Computed values

Crystal, Symmetry, Functional, Remark, Net magnetic moment [μB/formula unit]
NbNi3, "Pmmn, no. 59", DFT (r2SCAN), -, 0.00
Sr9Cu6Hf7O20S6, "P2/m, no. 10", r2SCAN+U, -, 0.00
LaC8, Fmmm, DFT (r2SCAN), -, 0.00
W5Mn, "Cmmm, no. 65", DFT (PBEsol), -, 1.25
NaCuMoO4(OH), "Pnma, no. 62", DFT (r2SCAN), -, 0.00
Zr3Ru2CuSn3, "P-62m, no. 189", DFT (r2SCAN), -, 0.00
MnFe3, Fm-3m, DFT (PBEsol), -, 7.13
ScAs5O14, "P21, no. 4", DFT (r2SCAN), -, 0.00
Pt3Tl4Bi2, "I4/mcm, no. 140", DFT (r2SCAN), -, 0.00
KFeTeO6, "P312, no. 149", r2SCAN+U, -, 3.00
jacobsite (MnFe2O4), -, LAK, -, 5.00
Fe4Pd4Ni, "I4/mmm, no. 139", hybrid DFT (HSE06), another spin order may be lower, 14.93
CsMoO2F3, "Imma, no. 74", DFT (PBE), -, 0.00
La2BiS5, Pbam, r2SCAN+rVV10, -, 0.00
UNpReB6, "Pbam, no. 55", DFT (r2SCAN), -, 0.00
NbMn2S6, "C2/m, no. 12", r2SCAN+D3(BJ), -, 5.20
Cu2Ga2TeS3, C2, r2SCAN+rVV10, -, 0.00
RhNi4, Immm, r2SCAN+rVV10, another spin order may be lower, 3.88
Mg2Al2Se5, "P-3m1, no. 164", vdW-DF3-opt2, -, 0.00
Nb8MoSe, "C2/m, no. 12", r2SCAN+rVV10, -, 0.00
NaCa2N6, "I4/mmm, no. 139", r2SCAN+rVV10, -, 0.00
MgVPI, "P4/mmm, no. 123", revPBE, -, 0.00
Sc3TiMnP5, P3m1, r2SCAN+rVV10, the magnetic order is undecided, 3.89
MnAu6Ga, "C2/m, no. 12", DFT (r2SCAN), -, 4.55